- La₃ZrZn₄ in P4/mmm: r2SCAN La 5d PDOS at EF (states/eV/La atom) 1.38, La 4f PDOS at EF (states/eV/La atom) 0.16, Zr 4d PDOS at EF (states/eV/Zr atom) 0.77, Zn 3d PDOS at EF (states/eV/Zn atom) 0.015
- MoPdPt₁₄ in P4/mmm: r2SCAN Mo 4d PDOS at EF (states/eV/Mo atom) 1.21, Pd 4d PDOS at EF (states/eV/Pd atom) 1.33, Pt 5d PDOS at EF (states/eV/Pt atom) 1.27
- ZrTi₂Se₆ in C2/m: r²SCAN+rVV10 Zr 4d PDOS at EF (states/eV/Zr atom) 0.084, Ti 3d PDOS at EF (states/eV/Ti atom) 0.17, Se 4p PDOS at EF (states/eV/Se atom) 0.035
- Ca₂La₂In₂N in I4₁/amd: r2SCAN Ca 3d PDOS at EF (states/eV/Ca atom) 0.25, La 5d PDOS at EF (states/eV/La atom) 0.77, La 4f PDOS at EF (states/eV/La atom) 0.075, In 5s PDOS at EF (states/eV/In atom) 0.039, In 5p PDOS at EF (states/eV/In atom) 0.21, N 2p PDOS at EF (states/eV/N atom) 0.034
- YFe4In in F-43m: r2SCAN Y 4d PDOS at EF (states/eV/Y atom) 0.29, Fe 3d PDOS at EF (states/eV/Fe atom) 0.42, In 5s PDOS at EF (states/eV/In atom) 0.013, In 5p PDOS at EF (states/eV/In atom) 0.40
- ScPTe in Pmm2: r²SCAN+rVV10 Sc 3d PDOS at EF (states/eV/Sc atom) 0.26, P 3p PDOS at EF (states/eV/P atom) 0.073, Te 5s PDOS at EF (states/eV/Te atom) 0.002, Te 5p PDOS at EF (states/eV/Te atom) 0.40
- Nb₁₂MnAl₃ in Pmmm: r2SCAN Nb 4d PDOS at EF (states/eV/Nb atom) 1.08, Mn 3d PDOS at EF (states/eV/Mn atom) 0.49, Al 3p PDOS at EF (states/eV/Al atom) 0.26
- Sr₂Rh₂Zn in Immm: r2SCAN Sr 4d PDOS at EF (states/eV/Sr atom) 0.26, Rh 4d PDOS at EF (states/eV/Rh atom) 0.46, Zn 3d PDOS at EF (states/eV/Zn atom) 0.015
- Sc₂PtAuGa₄ in Amm2: r2SCAN Sc 3d PDOS at EF (states/eV/Sc atom) 0.50, Pt 5d PDOS at EF (states/eV/Pt atom) 0.11, Au 5d PDOS at EF (states/eV/Au atom) 0.057, Ga 4s PDOS at EF (states/eV/Ga atom) 0.012, Ga 4p PDOS at EF (states/eV/Ga atom) 0.14
- Ru₂CrGa in P4/mmm: r2SCAN Ru 4d PDOS at EF (states/eV/Ru atom) 0.38, Cr 3d PDOS at EF (states/eV/Cr atom) 0.84, Ga 4s PDOS at EF (states/eV/Ga atom) 0.027, Ga 4p PDOS at EF (states/eV/Ga atom) 0.044
- Fe₃Rh₂Ir₄ in C2/m: r2SCAN Fe 3d PDOS at EF (states/eV/Fe atom) 0.55, Rh 4d PDOS at EF (states/eV/Rh atom) 0.65, Ir 5d PDOS at EF (states/eV/Ir atom) 0.69
- Hf₃Ti₃CoAs₂ in P-62m: r2SCAN Hf 5d PDOS at EF (states/eV/Hf atom) 0.69, Ti 3d PDOS at EF (states/eV/Ti atom) 1.12, Co 3d PDOS at EF (states/eV/Co atom) 0.75, As 4s PDOS at EF (states/eV/As atom) 0.006, As 4p PDOS at EF (states/eV/As atom) 0.048
- Li₂AgUSe₄ in P2/m: r2SCAN Ag 4d PDOS at EF (states/eV/Ag atom) 0.33, U 6d PDOS at EF (states/eV/U atom) 0.10, U 5f PDOS at EF (states/eV/U atom) 1.30, Se 4p PDOS at EF (states/eV/Se atom) 0.39
- AgAu₂SnTe₄ in I-42m: r²SCAN+rVV10 Ag 4d PDOS at EF (states/eV/Ag atom) 0.15, Au 5d PDOS at EF (states/eV/Au atom) 0.32, Sn 5s PDOS at EF (states/eV/Sn atom) 0.014, Sn 5p PDOS at EF (states/eV/Sn atom) 0.068, Te 5s PDOS at EF (states/eV/Te atom) 0.007, Te 5p PDOS at EF (states/eV/Te atom) 0.62
- Rb₂Mg₃ScF₁₂ in R-3m: r2SCAN Sc 3d PDOS at EF (states/eV/Sc atom) 0.010, F 2p PDOS at EF (states/eV/F atom) 0.70
- Zr₅SiSb₂ in I4/mcm: r2SCAN Zr 4d PDOS at EF (states/eV/Zr atom) 0.80, Si 3p PDOS at EF (states/eV/Si atom) 0.087, Sb 5s PDOS at EF (states/eV/Sb atom) 0.009, Sb 5p PDOS at EF (states/eV/Sb atom) 0.089
- PdCu₅Zn₄ in C2/m: r2SCAN Pd 4d PDOS at EF (states/eV/Pd atom) 0.20, Cu 3d PDOS at EF (states/eV/Cu atom) 0.091, Zn 3d PDOS at EF (states/eV/Zn atom) 0.007
- CuPtTe₄ in P2/m: r²SCAN+rVV10 Cu 3d PDOS at EF (states/eV/Cu atom) 0.26, Pt 5d PDOS at EF (states/eV/Pt atom) 0.25, Te 5s PDOS at EF (states/eV/Te atom) 0.023, Te 5p PDOS at EF (states/eV/Te atom) 0.54
- La₃CSe₂ in Fddd: r²SCAN+rVV10 La 5d PDOS at EF (states/eV/La atom) 0.49, La 4f PDOS at EF (states/eV/La atom) 0.063, C 2p PDOS at EF (states/eV/C atom) 0.090, Se 4p PDOS at EF (states/eV/Se atom) 0.046
- YSc₂AgO in P4/mmm: r2SCAN Y 4d PDOS at EF (states/eV/Y atom) 1.01, Sc 3d PDOS at EF (states/eV/Sc atom) 1.28, Ag 4d PDOS at EF (states/eV/Ag atom) 0.086, O 2p PDOS at EF (states/eV/O atom) 0.011
- Ba₂Ni₅Si₄ in C2/m: r2SCAN Ba 5d PDOS at EF (states/eV/Ba atom) 0.46, Ni 3d PDOS at EF (states/eV/Ni atom) 0.46, Si 3p PDOS at EF (states/eV/Si atom) 0.37
- Y₆Pt₂N in P2₁/c: r2SCAN Y 4d PDOS at EF (states/eV/Y atom) 1.18, Pt 5d PDOS at EF (states/eV/Pt atom) 0.18, N 2p PDOS at EF (states/eV/N atom) 0.083
- NiP₄ in P2₁/c: r2SCAN Ni 3d PDOS at EF (states/eV/Ni atom) 0.83, P 3p PDOS at EF (states/eV/P atom) 0.25
- SrYAu₂Ge₂ in P-3m1: r2SCAN Sr 4d PDOS at EF (states/eV/Sr atom) 0.47, Y 4d PDOS at EF (states/eV/Y atom) 0.72, Au 5d PDOS at EF (states/eV/Au atom) 0.22, Ge 4s PDOS at EF (states/eV/Ge atom) 0.015, Ge 4p PDOS at EF (states/eV/Ge atom) 1.12